1. Ni3InN(100) slab (Pm-3m, cubic): DFT (r2SCAN) (remark: on the NiIn side of (100), next to Ni) dissociative adsorption barrier of gas-phase H2 (r2SCAN) 0.25 eV, r2SCAN activation energy for dissociation of adsorbed H2 0.58 eV, E_TS for H2 dissociation in r2SCAN 0.25 eV, r2SCAN dissociative adsorption energy of H2 (adjacent fragments) -0.82 eV